Calculated properties

Sc$_3$Ru$_2$Ni (P4/mmm)
functional: r²SCAN
c-axis resistivity–mean free path product: 14.37 10⁻¹⁶ Ω m²

CaPdSi (P4/nmm)
functional: r²SCAN
c-axis resistivity–mean free path product: 31.27 10⁻¹⁶ Ω m²